## KYGeS4 in P2_1, No. 4, (10-1) facet, top layer Y, then S
r2SCAN+rVV10 results
energy of filled surface states above the top of the valence band: 0.36 eV
isotropic part of the surface stress tensor (positive for tension): -0.3 N/m

## CaCO3 in P321, No. 150, (10-12) facet, top layer O, then CaCO
DFT-r2SCAN results
energy of filled surface states above the top of the valence band: 0.45 eV
isotropic part of the surface stress tensor (positive for tension): 1.3 N/m

## SrMgAsF in P4/nmm, (101) surface, ending in As over MgF
DFT-r2SCAN results
energy of filled surface states above the top of the valence band: 0.36 eV
isotropic part of the surface stress tensor (positive for tension): 0.4 N/m

## inverse spinel Zn2SnO4 in P4_122, No. 91, (001) facet, top layer half a layer of Zn, then ZnSnO4
DFT-r2SCAN results
energy of filled surface states above the top of the valence band: 0.45 eV
isotropic part of the surface stress tensor (positive for tension): 0.7 N/m

## ZnFe2(AsO4)2(OH)2 in P2_1/c, No. 14, (011) facet, top layer O, then half a layer of Zn and OH
r2SCAN+U results
energy of filled surface states above the top of the valence band: 0.71 eV
isotropic part of the surface stress tensor (positive for tension): 0.3 N/m

## NaCl-type NaH, (110) facet, top layer NaH, then NaH
DFT-r2SCAN results
energy of filled surface states above the top of the valence band: 0.34 eV
unoccupied surface-state position below the conduction band edge: 0.55 eV
isotropic part of the surface stress tensor (positive for tension): 0.1 N/m

## NiSO4 in Cmcm, No. 63, (110) facet, top layer half a layer of Ni, then O
r2SCAN+U results
energy of filled surface states above the top of the valence band: 0.50 eV
unoccupied surface-state position below the conduction band edge: 0.20 eV
isotropic part of the surface stress tensor (positive for tension): -2.4 N/m

## 9R-BaMnO3, (10-11) facet, top layer half a layer of BaO, then Ba
r2SCAN+U results
energy of filled surface states above the top of the valence band: 0.15 eV
unoccupied surface-state position below the conduction band edge: 0.58 eV
isotropic part of the surface stress tensor (positive for tension): 0.7 N/m

## Ba2MnTeO6 in Fm-3m, No. 225, (100) facet, top layer half a layer of Ba, then O
r2SCAN+U results
energy of filled surface states above the top of the valence band: 0.14 eV
unoccupied surface-state position below the conduction band edge: 0.17 eV
isotropic part of the surface stress tensor (positive for tension): 2.2 N/m

## Cs(NH3)OH in P21/c, (001) surface, ending in H (out of CsH2) over O, O, H, CsH (out of CsH2), H, N, H, 2 H, Cs, H, N, N, H, Cs, 2 H, H, N, H and CsH2
r2SCAN+rVV10 results
energy of filled surface states above the top of the valence band: 0.80 eV
unoccupied surface-state position below the conduction band edge: 1.15 eV
isotropic part of the surface stress tensor (positive for tension): -0.1 N/m

## SrMnF6 in R-3m, (10-10) surface, ending in F over 2 F and SrMn
r2SCAN+U results
energy of filled surface states above the top of the valence band: 0.42 eV
isotropic part of the surface stress tensor (positive for tension): 1.0 N/m

## Sr2ZnMoO6 in I4/m, No. 87, (100) facet, top layer O, then O
DFT-r2SCAN results
energy of filled surface states above the top of the valence band: 0.47 eV
isotropic part of the surface stress tensor (positive for tension): 0.8 N/m

## Na2Cr2O7 in P-1, No. 2, (011) facet, top layer O, then O and 2 O
DFT-r2SCAN results
energy of filled surface states above the top of the valence band: 0.33 eV
isotropic part of the surface stress tensor (positive for tension): 0.0 N/m

## CaSnSiO5 in C2/c, No. 15, (100) facet, top layer O, then O and CaSnSiO
DFT-r2SCAN results
energy of filled surface states above the top of the valence band: 0.49 eV
unoccupied surface-state position below the conduction band edge: 0.80 eV
isotropic part of the surface stress tensor (positive for tension): 2.6 N/m

## Ba2YAlO5 in P2_1/c, No. 14, (001) facet, top layer O, then O and Ba
DFT-r2SCAN results
energy of filled surface states above the top of the valence band: 0.24 eV
unoccupied surface-state position below the conduction band edge: 0.21 eV
isotropic part of the surface stress tensor (positive for tension): 0.9 N/m

## NiGa2O4 in P4122, (100) surface, ending in half a plane of O over half a plane of Ga2O2 and NiGa3O4
r2SCAN+U results
energy of filled surface states above the top of the valence band: 0.23 eV
isotropic part of the surface stress tensor (positive for tension): -0.5 N/m

## Li3SrMnN3 in R-3, (10-14) surface, ending in Li (out of LiN) over N (out of LiN) and Li
DFT-r2SCAN results
energy of filled surface states above the top of the valence band: 0.30 eV
unoccupied surface-state position below the conduction band edge: 0.28 eV
isotropic part of the surface stress tensor (positive for tension): 0.7 N/m

## Ba2CoB6O12 in R-3, No. 148, (01-15) facet, top layer O, then O and O
r2SCAN+U results
energy of filled surface states above the top of the valence band: 0.41 eV
unoccupied surface-state position below the conduction band edge: 0.12 eV
isotropic part of the surface stress tensor (positive for tension): 0.6 N/m

## NaBa2ReO6 in Fm-3m, (100) surface, ending in half a plane of Ba over O
DFT-r2SCAN results
energy of filled surface states above the top of the valence band: 0.14 eV
isotropic part of the surface stress tensor (positive for tension): -0.3 N/m

## Pr(SO4)Cl in P21/c, (100) surface, ending in half a plane of O over SO
DFT-r2SCAN results
remark: 4f levels left out
energy of filled surface states above the top of the valence band: 0.14 eV
isotropic part of the surface stress tensor (positive for tension): 0.7 N/m

## YB3O6 in Ibam, No. 72, (011) facet, top layer O, then O and B
DFT-r2SCAN results
energy of filled surface states above the top of the valence band: 0.56 eV
isotropic part of the surface stress tensor (positive for tension): 2.3 N/m

## SrO2 in C2/c, No. 15, (111) facet, top layer O, then Sr, O and O
DFT-r2SCAN results
energy of filled surface states above the top of the valence band: 0.28 eV
isotropic part of the surface stress tensor (positive for tension): 1.2 N/m

## Ba2CrO4 in P2_1/c, No. 14, (001) facet, top layer Ba, then O, pattern: 1 of 2 that end so
r2SCAN+U results
energy of filled surface states above the top of the valence band: 0.12 eV
isotropic part of the surface stress tensor (positive for tension): 0.5 N/m

## Zn2InGaO5 in P6_3/mmc, No. 194, (10-10) facet, top layer Zn2O3, then In2Ga2O4
DFT-r2SCAN results
energy of filled surface states above the top of the valence band: 0.14 eV
isotropic part of the surface stress tensor (positive for tension): 0.9 N/m

## spinel MgFe2O4, (110) facet, top layer half a layer of O, then half a layer of Fe, half a layer of O and MgFeO2
r2SCAN+U results
energy of filled surface states above the top of the valence band: 0.48 eV
isotropic part of the surface stress tensor (positive for tension): -0.6 N/m

## BaRu2O6 in P-31m, No. 162, (11-20) facet, top layer 2 O, then O
DFT-r2SCAN results
energy of filled surface states above the top of the valence band: 0.40 eV
unoccupied surface-state position below the conduction band edge: 0.15 eV
isotropic part of the surface stress tensor (positive for tension): 0.4 N/m

## CsHSi2O5 in Pnma, (011) surface, ending in half a plane of H over O
DFT-r2SCAN results
energy of filled surface states above the top of the valence band: 1.21 eV
unoccupied surface-state position below the conduction band edge: 0.18 eV
isotropic part of the surface stress tensor (positive for tension): 0.3 N/m